Computed values

When a substitutional aluminum impurity at the hafnium site in alpha-W2HfO8 is calculated with r2SCAN with HSE06 band edges (remark: further charges may be stable), the emission bandwidth at 300 K for electron capture by a center of charge 0 is 0.81 eV.
We ran r²SCAN on rhombohedral Y8P3Se4S [R-3m] and found that its compression modulus is 85 GPa.